Calculated properties

r²SCAN predicts that a single copper impurity atom in FeCoB₈ (P2/m, #10) has a ΔH_sol(Cu) of 1.70 eV, a solution energy of Cu at the solubility limit of 1.70 eV, a volume change per Cu solute atom of 2.0 Å³ and a heat of solution at saturation minus that from the element of 0.00 eV.